r²SCAN predicts that LaIr2SnP (P4/nmm, no. 129) has a real part of the dielectric function at 633 nm of 9.7 and an imaginary part of the dielectric function at 633 nm of 17.
r²SCAN predicts that Hf4AuZn3 (Pmm2, no. 25) has a real part of the dielectric function at 633 nm of -2.7 and an imaginary part of the dielectric function at 633 nm of 13.